Within r2SCAN+U, Rb4K2Fe2O5 [C2/m] is found to have a vibrational entropy (50 K) of 78 J/(mol K), a vibrational entropy (100 K) of 190 J/(mol K), a vibrational entropy (200 K) of 356 J/(mol K), a vibrational entropy (298 K) of 468 J/(mol K), a vibrational entropy (600 K) of 681 J/(mol K) and a vibrational entropy (1000 K) of 842 J/(mol K).
Y2Au6Al [P-3m1] was studied in r2SCAN meta-GGA, where its energy above hull equals 57 meV/atom, its cohesive energy equals 4.30 eV/atom, its states at Fermi level equals 0.37 per eV per atom, its unenhanced Sommerfeld coefficient equals 7.83 mJ/(mol K²), its density equals 12.79 g/cm³ and its formation energy with spin-orbit coupling equals -0.714 eV/atom.